Computed values

Within derived from AMSET without the carriers' screening of phonons (r²SCAN's bands fitted to HSE06's, with spin-orbit coupling), and from the phonons' Boltzmann equation (r²SCAN+rVV10), monoclinic Cu2CdGeTeS3 (#8) is found to have a peak figure of merit with holes at 600 K for the lattice scaled from 300 K of 0.577.
monoclinic CuZnP (#5) was studied in r²SCAN, where its states at the Fermi level per eV per atom of its element (Cu 3d) equals 0.007, its states at the Fermi level per eV per atom of its element (Zn 3d) equals 0.001 and its states at the Fermi level per eV per atom of its element (P 3p) equals 0.020.
cubic zirconium vanadate (#205) was studied in r²SCAN with spin–orbit coupling, where its valence spin splitting equals 0.00 meV, its valence spin splitting coefficient α equals 0.00 eV Å, its conduction split off energy equals 0.001 eV, its conduction spin splitting equals 0.00 meV and its conduction spin splitting coefficient α equals 0.00 eV Å.
Within r²SCAN, perovskite calcium ruthenium trioxide is found to have an energy of formation of -2.1 eV per atom.
Within r²SCAN+U, tetragonal NaLiUF6 (#102) is found to have an electrons per atom (filled shells, U 6d) of 1.1, a band centre from the valence band top (filled shells, U 6d) of -5.68 eV, an electrons per atom (filled shells, U 5f) of 2.7, a band centre from the valence band top (filled shells, U 5f) of -1.21 eV, an electrons per atom (filled shells, F 2p) of 5.5 and a band centre from the valence band top (filled shells, F 2p) of -4.86 eV.
triclinic SrCo2(PO4)2 (#2) was studied in r²SCAN+U, where its bulk modulus equals 87 GPa.
Ba_i in rhombohedral barium magnesium carbonate (#167) (growth conditions most conducive to defect formation) was studied in r²SCAN with HSE06 band edges (remark: further charges may be stable), where its formation energy with Fermi level at valence band top (charge +2) equals 0.23 eV and its formation energy with Fermi level at valence band top (charge +1) equals 4.30 eV.
Fr2AgBiBr5Cl (I4mm) was studied in PBEsol, where its mean electronic relative permittivity equals 5.379 and its long-wavelength refractive index (mean over directions) equals 2.319.
Sr2LuRhO6 (P21/c) was studied in r²SCAN, where its quadrupole coupling size (Lu) equals 137 MHz, its highest NQR line (Lu) equals 27.7 MHz, its field gradient Vzz (Rh) equals -1.47 ×10²¹ V/m² and its field gradient's asymmetry (Rh) equals 0.73.
Within r²SCAN, monoclinic Ca3RhC4 (#12) is found to have a volume of 16 Å³ per atom.
Within HSE06+BSE, cubic aluminium vanadate (#216) is found to have a binding energy of the lowest direct exciton of 2.844 eV and an energy of the lowest bright exciton of 2.807 eV.
Within r²SCAN, hexagonal SrMg3Zn2 (#191) is found to have a nearest neighbours (Mg–Zn) of 2.82 Å and a nearest neighbours (Sr–Zn) of 3.34 Å.
Rb2PbMnI6 (R-3) was studied in r²SCAN+U+rVV10, where its sizes of spin moments (with spin-orbit coupling, Mn) equals 4.61 μB.
Within r²SCAN, a film, in (010) orientation, of Al2Cu (≈8-Å-thick layer, film plane {110} in the underlying cubic frame, outermost Cu exchanged for Co) (remark: doubtful) is found to have a density of states within about 0.2 eV of the Fermi level of 0.424 states/eV per atom.
La4SbSe2S (Imma) was studied in r²SCAN+rVV10, where its interband ε2 (0.5 eV) equals 37, its interband ε2 (0.75 eV) equals 12, its interband ε2 (1 eV) equals 6.1, its interband ε2 (1.25 eV) equals 3.2, its interband ε2 (1.5 eV) equals 2.5 and its interband ε2 (2 eV) equals 2.8.
Within optPBE-vdW, cubic Mn2NiAs (#216) is found to have a net moment of 1.1 μB per atom.
Within r²SCAN, trigonal Ba3Si6O12N2 (#147) is found to have an electrons per atom (filled shells, Ba 5p) of 5.9, a band centre from the valence band top (filled shells, Ba 5p) of -10.27 eV, an electrons per atom (filled shells, Si 3p) of 1.0, a band centre from the valence band top (filled shells, Si 3p) of -4.65 eV, an electrons per atom (filled shells, O 2p) of 5.2 and a band centre from the valence band top (filled shells, O 2p) of -2.63 eV.
Within r²SCAN, trigonal W3MoFe8 (#156) (remark: metallic, and in good metals electrons carry most of the heat) is found to have a bulk over shear modulus of 1.88, a longitudinal sound speed of 5.66 km/s, a transverse sound speed of 3.16 km/s, a mean sound speed of 3.51 km/s, a Debye temperature of 446 K and a minimum lattice thermal conductivity of 1.2 W/(m K).
Within r²SCAN+rVV10, a disordered solid solution of GexCu1−xSe (x = 0.625) (#62) (remark: The cell didn't keep the structure that is given, since its atoms moved up to 1.9 Å from their sites, so its values are those of a distorted form) is found to have a volume of 21 Å³ per atom.
In experiments on Na2BeSi2O6 (Fdd2), the refractive index is 1.549 (chkalovite, at 589 nm, single listed index) and the size of the birefringence is 0.005 (chkalovite, single crystal). Within r²SCAN shifted to the HSE06 gap, Na2BeSi2O6 (Fdd2) is found to have a refractive index at long wavelengths of 1.53, an electronic permittivity of 2.36, a refractive index at 589 nm of 1.54, a birefringence at long wavelengths of 0.003, a birefringence at 589 nm of 0.003 and a Abbe number of 79.
Within r²SCAN+DMFT at 600 K with a fixed double counting, hexagonal KMo3Te3 (#176) is found to have a magnetic ions' share of the states at the poorer edge of the gap by DMFT, taken as 0 if there is no gap or a wide band sets it of 0.00 %.
Within r²SCAN with HSE06 band edges, O_F in orthorhombic barium magnesium fluoride (#36) (4a site at (0, 0.48, 0.35)) is found to have a zero phonon line (electron capture at charge 0) of 5.00 eV, a relaxation energy (electron capture at charge 0) of 1.89 eV, a mean phonon energy (electron capture at charge 0) of 44 meV, a lower bound on the Huang Rhys factor (electron capture at charge 0) of 42.8, a classical barrier to nonradiative capture (electron capture at charge 0) of 1.27 eV and an emission peak if radiative (electron capture at charge 0) of 3.10 eV.
Within r²SCAN, triclinic Mg2Zr5O12 (#2) is found to have a computed least direct gap of 4.59 eV.
S_i in cubic ZIS (growth conditions most conducive to defect formation) was studied in r²SCAN with HSE06 band edges (remark: further charges may be stable), where its formation energy with Fermi level at valence band top (charge +4) equals -0.38 eV, its formation energy with Fermi level at valence band top (charge +3) equals -0.17 eV, its formation energy with Fermi level at valence band top (charge +2) equals 0.20 eV, its formation energy with Fermi level at valence band top (charge +1) equals 1.07 eV, its formation energy with Fermi level at valence band top (charge 0) equals 1.90 eV and its formation energy with Fermi level at valence band top (charge -1) equals 4.86 eV.
Within r²SCAN with HSE06 band edges, Va_Ta in monoclinic aluminum tantalate (#12) (growth conditions most conducive to defect formation) is found to have a formation energy with Fermi level at valence band top (charge +2) of 5.26 eV, a formation energy with Fermi level at valence band top (charge +1) of 6.21 eV, a formation energy with Fermi level at valence band top (charge 0) of 7.50 eV, a formation energy with Fermi level at valence band top (charge -1) of 9.38 eV and a formation energy with Fermi level at valence band top (charge -2) of 12.32 eV.
monoclinic Ca2Cu3Si2 (#12) was studied in r²SCAN, where its permittivity at 633 nm (ε1) equals -3.7 and its permittivity at 633 nm (ε2) equals 14.
Within r²SCAN with spin–orbit coupling, orthorhombic Nb6Cr5Mn (#71) is found to have a magnetic anisotropy constant of 0.036 MJ/m³, a magnetic anisotropy energy of 0.0066 meV per magnetic atom and a spin magnetisation of 0.24 T.
rhombohedral MgGa2SnO6 (#146) was studied in DD-r²SCANH, where its computed band gap equals 5.6 eV.
monoclinic Er(SO4)(OH) (#14) was studied in HSE06 (remark: 4f levels left out), where its computed least direct gap equals 7.73 eV.
triclinic HfAt4 (#2) was studied in OFR2, where its computed widest gap near the Fermi level equals 1.758 eV and its computed gap between filled and empty levels equals 1.758 eV.
Within DD-RSH-CAM, Al_Si in orthorhombic SiSeS (#65) (remark: further charges may be stable) is found to have a transition level above valence band (0/-1) of 1.12 eV and a transition level below conduction band (0/-1) of 2.68 eV.
hexagonal manganese carbodiimide (#187) was studied in r²SCAN, where its mean electron mass equals 1.38 electron masses.